Computed values

Crystal & Space group & Theory & Remark & net magnetic moment per f.u. [μ_B] \\
\hline
Sr2MnO2Cl2 & I4/mmm & r2SCAN-L & other calculations of this phase find no net moment & 4.77 \\
YPt2B & P6222 & r²SCAN & - & 0.00 \\
Ru$_3$NiCe$_2$Si$_4$ & P$\bar{4}$m2, tetragonal & r²SCAN & the magnetic order is undecided & 2.07 \\
jacobsite (Mn ferrite) & - & r²SCAN & - & 5.00 \\